compound	symmetry	functional	result
TaV4W5	P4/mmm	optPBE-vdW	volume of the conventional unit cell (10 atoms) 152.1 Å³
Ba2BiAlS5	Pnma	r2SCAN	unit cell volume (Z = 4) 990.7 Å³
Br2Sn	P-3m1	HSE06+D3	unit-cell volume (Z = 1) 99.03 Å³
La3Sb2Te	Immm	r2SCAN	volume of the conventional unit cell (12 atoms) 419.2 Å³
Cd2Mg4SeTe5	P1	PBEsol	unit cell volume (Z = 1) 389.0 Å³
Ge2Te3	P-31m	r²SCAN+rVV10	conventional cell volume 295.4 Å³; number of atoms in the cell 10
KScTe2	R-3m	PET-OMat-S (machine-learned potential)	conventional cell volume (hexagonal axes) 396.9 Å³; number of formula units Z 3
Br5ClNa2Ru	I4mm	PET-OMat-S (machine-learned potential)	volume of the conventional unit cell 626.7 Å³; number of atoms in the cell 18; volume per atom 34.81 Å³